Q: What does r²SCAN + spin-orbit coupling give for Cu1 Fe5 Ni4 in P-1?
A: The magnetocrystalline anisotropy constant is 1.11 MJ/m³, the MCA energy is 0.087 meV per magnetic atom, the anisotropy field is 1.6 T, the magnetic hardness parameter is 0.66, the theoretical maximum energy product is 628 kJ/m³ and the magnetization due to electron spin is 1.78 T.

Q: What does r²SCAN + spin-orbit coupling give for Y2CrN3 in Immm?
A: The magnetocrystalline anisotropy constant is 0.20 MJ/m³ and the MCA energy is 0.098 meV per magnetic atom.

Q: What does r²SCAN + spin-orbit coupling give for CoPt5Zn4 in P4/mmm?
A: The magnetocrystalline anisotropy constant is -0.75 MJ/m³, the MCA energy is -0.66 meV per magnetic atom and the magnetization due to electron spin is 0.21 T.

Task: estimate the r²SCAN + spin-orbit coupling result for F2 H1 Mn2 O3 P1 in Pnma.
Answer: magnetocrystalline anisotropy constant 0.14 MJ/m³ and MCA energy 0.046 meV per magnetic atom

Q: What does r²SCAN + spin-orbit coupling give for Co3 Nb2 V1 in P6_3/mmc?
A: The magnetocrystalline anisotropy constant is 0.75 MJ/m³ and the magnetization due to electron spin is 0.17 T.

Q: What does r²SCAN + spin-orbit coupling give for Fe1 Nb2 V1 in P4/mmm?
A: The magnetocrystalline anisotropy constant is -0.29 MJ/m³ and the MCA energy is -0.11 meV per magnetic atom.

Task: estimate the r²SCAN + spin-orbit coupling result for F4 Mg1 Mn1 in P2_1/c.
Answer: magnetocrystalline anisotropy constant 0.070 MJ/m³ and MCA energy 0.031 meV per magnetic atom

Task: estimate the r²SCAN + spin-orbit coupling result for MnFeOTe in P21/m.
Answer: magnetocrystalline anisotropy constant 1.55 MJ/m³, MCA energy 0.37 meV per magnetic atom and magnetization due to electron spin 0.19 T